First-principles data

- chromium niobate (CrNbO4) (space group Pnc2): DFT-PBE largest atomic moment 2.34 μB, magnetisation 0.53 T, lead of parallel spins over the best other order 5 meV per magnetic atom
- Na4Co3O8 (space group P4132): r2SCAN+U (remark: the magnetic order is undecided) largest atomic moment 1.05 μB, magnetisation 0.00 T, lead of parallel spins over the best other order -11 meV per magnetic atom